First-principles data

rhombohedral CaIn2Sb2 (calcium indium antimonide) in No. 166 by r2SCAN+rVV10 → states at Fermi level with spin-orbit coupling 0.04 per eV per atom
rhombohedral Ba2Mg7 intermetallic in No. 166 by r2SCAN meta-GGA → permittivity at 633 nm (ε1) -13, permittivity at 633 nm (ε2) 15